DFT results

formula, space group, theory, "λ (r2SCAN, 0.05 holes/atom)", r2SCAN logarithmically averaged phonon energy ħω_log at a doping of 0.05 holes per atom [meV], "superconducting critical temperature Tc at a hole doping of 0.05 per atom (anisotropic theory, r2SCAN) [K]", superconducting critical temperature Tc at a hole concentration of 0.05 per atom in r2SCAN [K]
AlIn3Sb4, "P-43m, no. 215", r2SCAN, 0.225, 10.1, 0.0, 0.0